Crystal  Space group  System  Functional  Electron band mass [m_e]
AgCuC4N6  #12  1 + 1 superlattice  EV93  0.50
CaInMoF6  P-31c  -  r²SCAN+U  1.00
Sr2AlTaO6  C2/m  -  GGA-PBEsol  0.78
BaAl2Te4  Cccm  -  r²SCAN+rVV10  0.34
Ga3In2As4P  #119  -  HSE06  0.05
Cr3TeO8  #186  -  r²SCAN+U  6.20
beta-NaFeO2-type cadmium germanium nitride  -  -  HSE06 with spin-orbit coupling where it matters, over all directions  0.19
CuLiGeS3  #11  -  r²SCAN+rVV10  0.39
PdHgS2  #15  -  r²SCAN+rVV10  0.37
CaPdP2O8  #147  -  r²SCAN  11.00
AcHO2  #11  -  HSEsol  0.39
Al3In3As4P2  #8  -  r²SCAN  0.13
Rb3Nd2YO6  C2/m  -  r²SCAN  0.63
monoclinic benzene (C6H6)  -  at 2 GPa  r²SCAN+rVV10  1.18
NaSbP2S6  #4  -  r²SCAN  3.50
TmTbTl2S4  #10  -  r²SCAN+rVV10  0.87